{"compound": "Ti2NbCN2", "space_group": "P3m1", "method": "r2SCAN meta-GGA", "phonon contribution to the basal-plane electrical resistivity at 300 K [μΩ·cm]": 33.23, "phonon resistivity ρph parallel to c at T = 300 K [μΩ·cm]": 29.07, "EPC constant λ": 0.930, "electron mean free path at 300 K [nm]": 2.897}
{"compound": "hcp scandium", "system": "-4.5% uniaxial strain along [0001]", "measured": "unstrained Sc (hcp, α, P63/mmc): resistivity = 26.88 μΩ cm (along c, 300 K); unstrained Sc (α, hcp (A3), P63/mmc): resistivity = 64.2 μΩ cm (in the basal plane, 298 K)", "method": "r2SCAN meta-GGA", "phonon contribution to the basal-plane electrical resistivity at 300 K [μΩ·cm]": 65.16, "phonon resistivity ρph parallel to c at T = 300 K [μΩ·cm]": 26.16, "EPC constant λ": 0.558, "electron mean free path at 300 K [nm]": 2.296}
{"compound": "Cu", "space_group": "Fm-3m", "system": "-1.5% biaxial strain in the (001) plane", "measured": "unstrained Cu (Fm-3m): electron–phonon coupling constant = 0.08 (femtosecond pump-probe reflectivity); unstrained Cu (fcc, Fm-3m): resistivity = 1.69 μΩ cm (298 K), resistivity = 1.7 μΩ cm (298 K)", "method": "DFT (PBEsol)", "phonon contribution to the basal-plane electrical resistivity at 300 K [μΩ·cm]": 1.623, "phonon resistivity ρph parallel to c at T = 300 K [μΩ·cm]": 1.615, "EPC constant λ": 0.116, "electron mean free path at 300 K [nm]": 41.27}
{"compound": "Ti₂CN", "space_group": "P6̄m2", "method": "r2SCAN meta-GGA", "phonon contribution to the basal-plane electrical resistivity at 300 K [μΩ·cm]": 39.65, "phonon resistivity ρph parallel to c at T = 300 K [μΩ·cm]": 9.848, "EPC constant λ": 0.470, "electron mean free path at 300 K [nm]": 7.315}
{"compound": "CaCu5-type YCu₅", "method": "DFT (PBEsol)", "phonon contribution to the basal-plane electrical resistivity at 300 K [μΩ·cm]": 14.28, "phonon resistivity ρph parallel to c at T = 300 K [μΩ·cm]": 6.306, "EPC constant λ": 0.247, "electron mean free path at 300 K [nm]": 10.18}
{"compound": "Pt₂Al₃", "space_group": "P3̄m1", "system": "+3% biaxial strain in the (0001) plane, other dimensions held", "method": "DFT (PBEsol)", "phonon contribution to the basal-plane electrical resistivity at 300 K [μΩ·cm]": 6.629, "phonon resistivity ρph parallel to c at T = 300 K [μΩ·cm]": 11.37, "EPC constant λ": 0.196, "electron mean free path at 300 K [nm]": 23.71}
{"compound": "gamma′-TaCo₃", "system": "+1% uniaxial strain along [001]", "method": "DFT (PBEsol)", "phonon contribution to the basal-plane electrical resistivity at 300 K [μΩ·cm]": 11.88, "phonon resistivity ρph parallel to c at T = 300 K [μΩ·cm]": 11.48, "EPC constant λ": 0.181, "electron mean free path at 300 K [nm]": 9.504}
{"compound": "HfTiN₂", "space_group": "P4/mmm", "system": "1 + 1 superlattice", "method": "DFT (PBEsol)", "remark": "doubtful", "phonon contribution to the basal-plane electrical resistivity at 300 K [μΩ·cm]": 20.13, "phonon resistivity ρph parallel to c at T = 300 K [μΩ·cm]": 17.11, "EPC constant λ": 0.872}
{"compound": "γ-titanium monoaluminide", "space_group": "P4/mmm", "system": "at 2 GPa", "measured": "TiAl (phase not stated) at ambient pressure: resistivity = 48.5 μΩ cm (fused sample)", "method": "r2SCAN meta-GGA", "phonon contribution to the basal-plane electrical resistivity at 300 K [μΩ·cm]": 14.02, "phonon resistivity ρph parallel to c at T = 300 K [μΩ·cm]": 25.38, "EPC constant λ": 0.382, "electron mean free path at 300 K [nm]": 6.277}
{"compound": "SrAl₂Ge₂", "space_group": "P3̄m1", "method": "DFT (PBEsol)", "remark": "doubtful", "phonon contribution to the basal-plane electrical resistivity at 300 K [μΩ·cm]": 53.97, "phonon resistivity ρph parallel to c at T = 300 K [μΩ·cm]": 160.8, "EPC constant λ": 0.193, "electron mean free path at 300 K [nm]": 13.73}
{"compound": "B2 ZrRu", "space_group": "Pm-3m", "system": "-1.5% biaxial strain in the (001) plane", "method": "DFT (PBEsol)", "phonon contribution to the basal-plane electrical resistivity at 300 K [μΩ·cm]": 6.069, "phonon resistivity ρph parallel to c at T = 300 K [μΩ·cm]": 6.581, "EPC constant λ": 0.175, "electron mean free path at 300 K [nm]": 30.77}
{"compound": "ZrTi₂N₃", "space_group": "P3̄m1", "method": "r2SCAN meta-GGA", "phonon contribution to the basal-plane electrical resistivity at 300 K [μΩ·cm]": 21.26, "phonon resistivity ρph parallel to c at T = 300 K [μΩ·cm]": 18.44, "EPC constant λ": 0.749, "electron mean free path at 300 K [nm]": 3.940}